Computed values

HSE06 run on ordered AlP₀.₂Sb₀.₈ in Imm2 finished: calculated bandgap energy = 1.40 eV